Calculated properties

formula & space group & system & functional & remark & total energy with respect to the P2/m-ordered phase [meV per atom] \\
\hline
orthorhombic Bi1 Ge1 Se2 Y4 & Imma, No. 74 & Imma ordering, 62% unlike pairs & GAM & doubtful: it includes the strain energy of another functional's geometry & 17.03 \\